DFT results

YAg(SO4)2 [R-3] | r2SCAN | E_above_hull: 51 meV atom⁻¹ | cohesion energy: 4.86 eV/atom | D_calc: 4.17 g/cc
Fe2Ni5Pd2 [C2/m, No. 12] | r2SCAN (remark: metallic, and in good metals electrons carry most of the heat) | ratio of bulk modulus to shear modulus: 2.44 | compressional wave velocity: 5.67 km/s | transverse sound velocity: 2.92 km/s | average sound velocity: 3.27 km/s | Debye characteristic temperature: 426 K | minimum phonon thermal conductivity: 1.2 W m-1 K-1
ordered PbS0.625Se0.375 [Cm, No. 8], Cm order with 50% unlike pairs | r2SCAN | energy measured from that of the Cm ordering with an unlike-pair fraction of 42%: 0.214 meV atom⁻¹
CuAl5S8 [F-43m, No. 216] | r2SCAN | vibrational Helmholtz energy A_vib at 50 K: 51 meV atom⁻¹ | vibrational Helmholtz energy A_vib at 100 K: 49 meV atom⁻¹ | vibrational Helmholtz energy A_vib at 200 K: 39 meV atom⁻¹ | vibrational Helmholtz energy A_vib at 298 K: 20 meV atom⁻¹ | vibrational Helmholtz energy A_vib at 600 K: -77 meV atom⁻¹ | vibrational Helmholtz energy A_vib at 1000 K: -264 meV atom⁻¹